Calculations on electron transport in Y$_{3}$SbO$_{7}$ (space group No. 63) with r2SCAN + spin-orbit coupling yield a Seebeck coefficient at 900 K (doping 1e+18 per cm³) of -570 μV/K, a Seebeck coefficient at 900 K (doping 1e+19 per cm³) of -373 μV/K, a Seebeck coefficient at 900 K (doping 1e+20 per cm³) of -187 μV/K and a Seebeck coefficient at 900 K (doping 1e+21 per cm³) of -56 μV/K.

With HSE06 + spin-orbit coupling, we obtain for electrons in SrCaSi (space group Pnma) a Seebeck coefficient at 900 K (doping 1e+18 per cm³) of -465 μV/K, a Seebeck coefficient at 900 K (doping 1e+19 per cm³) of -341 μV/K, a Seebeck coefficient at 900 K (doping 1e+20 per cm³) of -181 μV/K and a Seebeck coefficient at 900 K (doping 1e+21 per cm³) of -101 μV/K.